Calculated properties

Compound; Symmetry; Functional; Energy above hull (E_hull) [meV per atom]; E_coh [eV/atom]; Density [g/cm3]; observed
CaSO4·2H2O; C2/c; r2SCAN+rVV10; 2; 4.40; 2.39; density 2.3 g/cm³ (selenite (gypsum), 290 K)